DFT results

Lu6Ge4O17 in P2/c, H at an interstitial site (H_{i}), in the growth that favours it most; r2SCAN with HSE06 band edges; defect formation energy at mid-gap 0.70 eV